{"formula": "PbSnZn2Te4", "sg": "I-4", "xc": "r2SCAN", "unit cell volume (Z = 2) [Å³]": 578.6}
{"formula": "Co7Pt3", "sg": "C2/m", "xc": "r2SCAN", "unit cell volume [Å³]": 248.8, "number of formula units Z": 2, "volume per atom [Å³]": 12.44}
{"formula": "SrPd2Ge2", "sg": "I4/mmm", "xc": "PBEsol", "unit cell volume [Å³]": 194.7, "number of formula units Z": 2}
{"formula": "Ta2Se5", "sg": "C2/m", "xc": "MACE-MPA-0 (machine-learned potential)", "remark": "doubtful: it relaxed to a cell whose proportions differ from the given one's by over 8%", "unit cell volume [Å³]": 502.0, "number of atoms in the cell": 14}
{"formula": "CaAuHg3", "sg": "I4mm", "xc": "PBEsol", "unit cell volume (10 atoms) [Å³]": 238.3}
{"formula": "TaTi2W3", "sg": "P4/mmm", "xc": "r2SCAN", "unit cell volume [Å³]": 97.26, "number of atoms in the cell": 6}
{"formula": "SrClBr", "sg": "P4/nmm", "xc": "BLYP", "unit cell volume (Z = 2) [Å³]": 203.2}
{"formula": "lonsdaleite (C)", "xc": "rev-vdW-DF2", "unit cell volume [Å³]": 22.78, "number of atoms in the cell": 4}
{"formula": "C6H7IO3", "sg": "P21", "xc": "r2SCAN+rVV10", "unit cell volume (Z = 2) [Å³]": 358.0}
{"formula": "TiWZn4", "sg": "P4/mmm", "xc": "OFR2", "unit cell volume (6 atoms) [Å³]": 85.68}
{"formula": "hexagonal Mn3Ge", "xc": "r2SCAN0", "unit cell volume [Å³]": 133.0, "number of atoms in the cell": 8}
{"formula": "Pb4S3Se", "sg": "P21/m", "xc": "r2SCAN", "unit cell volume (16 atoms) [Å³]": 437.8, "volume per atom [Å³]": 27.37}
{"formula": "BiCu2InTe4", "sg": "R-3m", "xc": "r2SCAN+rVV10", "unit cell volume (hexagonal axes) [Å³]": 609.1, "number of formula units Z": 3, "volume per atom [Å³]": 25.38}
{"formula": "Ru3RhAl4", "sg": "Cmmm", "xc": "PET-OMat-S (machine-learned potential)", "unit cell volume [Å³]": 216.7, "number of atoms in the cell": 16}
{"formula": "Tl2FeSe2", "sg": "C2/m", "xc": "r2SCAN+rVV10", "unit cell volume [Å³]": 533.2, "number of atoms in the cell": 20}
{"formula": "Ni4PdGa3", "sg": "P4/mmm", "xc": "r2SCAN", "unit cell volume [Å³]": 96.92, "number of formula units Z": 1}